First-principles data

When NbFeGe (Pnma) (double counting: fixed, kelvin: 600) is calculated with PBEsol+DMFT at 600 K with a fixed double counting, paramagnetic, the band gap of the paramagnetic state from DMFT is 0.0 eV, the m*/m_DFT from DMFT is 3.30, the Sommerfeld coefficient γ per formula unit from DMFT is 42.9 mJ/(mol K²), the maximum persistent local moment μ_loc (one Cartesian component, paramagnetic DMFT) is 1.40 μB and the maximum DMFT instantaneous local moment √⟨m_z²⟩ is 2.12 μB.
We ran r2SCAN+DMFT at 600 K with a fixed double counting, paramagnetic on CaNi2SiAs (I4mm, no. 107) and found that its band gap of the paramagnetic state from DMFT is 0.0 eV and its m*/m_DFT from DMFT is 1.22.
When V6NiSn (Pm-3) (double counting: fixed, bands: r2scan, kelvin: 600) is calculated with r2SCAN+DMFT at 600 K with a fixed double counting, paramagnetic, the band gap of the paramagnetic state from DMFT is 0.0 eV, the m*/m_DFT from DMFT is 1.37, the Sommerfeld coefficient γ per formula unit from DMFT is 47.8 mJ/(mol K²), the maximum persistent local moment μ_loc (one Cartesian component, paramagnetic DMFT) is 0.37 μB and the maximum DMFT instantaneous local moment √⟨m_z²⟩ is 1.89 μB.
We ran r2SCAN+DMFT at 600 K with a fixed double counting, paramagnetic on Co3GaGe3 (F222, no. 22) (double counting: fixed, bands: r2scan, kelvin: 600) and found that its band gap of the paramagnetic state from DMFT is 0.0 eV, its m*/m_DFT from DMFT is 1.23, its Sommerfeld coefficient γ per formula unit from DMFT is 1.8 mJ/(mol K²), its maximum persistent local moment μ_loc (one Cartesian component, paramagnetic DMFT) is 0.04 μB and its maximum DMFT instantaneous local moment √⟨m_z²⟩ is 1.35 μB.